Simulation summary

According to r2SCAN+rVV10, K2TeI6 (potassium hexaiodotellurate) (P21/c) has a cell volume (Z = 2) of 740.2 Å³.

At the DFT-r2SCAN level, Sc4RhCu2Ag (R-3m) shows a volume of the unit cell (hexagonal axes) of 423.1 Å³, a number of atoms in the cell of 24 and a volume per atom of 17.63 Å³.